Ti2Ga5Ge in P-4m2 was studied in DFT-r2SCAN, where its total magnetic moment per formula unit equals 0.00 μB.

HMnCl3 in P-1 was studied in r2SCAN+rVV10 (remark: not the ground state), where its total magnetic moment per formula unit equals 5.0 μB.

Within LAK, CsRb2Al3Si14 in R-3 is found to have a total magnetic moment per formula unit of 0.00 μB.

Within r2SCAN+rVV10, Ag2ZnTiO4 in C2/m is found to have a total magnetic moment per formula unit of 0.00 μB.